A random alloy of Hf0.9Zr0.1S3 (P21/m) was studied in r2SCAN+rVV10, where its mean nearest-neighbour Hf–S distance equals 2.62 Å and its mean nearest-neighbour Zr–S distance equals 2.64 Å.

A random alloy of SrMo0.5Ge0.5O3 (P4/mmm) was studied in r2SCAN+U, where its mean nearest-neighbour Mo–O distance equals 2.02 Å and its mean nearest-neighbour Ge–O distance equals 1.91 Å.

Within DFT-r2SCAN, a configurationally random alloy of Cu₀.₄₉₂Au₀.₅₀₈ (Fm3̄m) is found to have a mean nearest-neighbour Cu–Cu distance of 2.71 Å, a mean nearest-neighbour Cu–Au distance of 2.74 Å and a mean nearest-neighbour Au–Au distance of 2.84 Å.

Within r2SCAN+rVV10, a configurationally random alloy of CuAl₀.₃₇₅Ga₀.₆₂₅Te₂ (I4̄2d) is found to have a mean nearest-neighbour Al–Te distance of 2.63 Å and a mean nearest-neighbour Ga–Te distance of 2.64 Å.

A configurationally random alloy of In₀.₉₃₃B₀.₀₆₇As (F4̄3m) was studied in r2SCAN+rVV10, where its mean nearest-neighbour In–As distance equals 2.63 Å and its mean nearest-neighbour B–As distance equals 2.17 Å.

A configurationally random alloy of Co₀.₅Cu₁.₅MnSn (Fm3̄m) was studied in DFT-r2SCAN, where its mean nearest-neighbour Co–Mn distance equals 2.64 Å, its mean nearest-neighbour Co–Sn distance equals 2.65 Å, its mean nearest-neighbour Cu–Mn distance equals 2.67 Å and its mean nearest-neighbour Cu–Sn distance equals 2.67 Å.

Within DFT-r2SCAN, a random alloy of Cu2Cd0.5Co0.5SnS4 (I-42m) is found to have a mean nearest-neighbour Cd–S distance of 2.53 Å and a mean nearest-neighbour Co–S distance of 2.30 Å.

A configurationally random alloy of Pb₀.₁₁₁Mg₀.₈₈₉Se (Fm3̄m) was studied in r2SCAN+rVV10, where its mean nearest-neighbour Pb–Se distance equals 2.94 Å and its mean nearest-neighbour Mg–Se distance equals 2.76 Å.

A random alloy of Hf0.938Mo0.062O2 (P21/c) was studied in DFT-r2SCAN, where its mean nearest-neighbour Hf–O distance equals 2.14 Å and its mean nearest-neighbour Mo–O distance equals 2.11 Å.